formula; space group; functional; cell volume [Å³]; number of formula units Z; volume per atom [Å³]
β-B2O3; Cmc21; DFT-PBEsol; 149.6; 4; 7.481